Simulation summary

Calculations on monoclinic SrCdSi$_2$O$_6$ in C2/c with HSE06 yield a theoretical minimum vertical gap between the valence and conduction bands of 5.60 eV.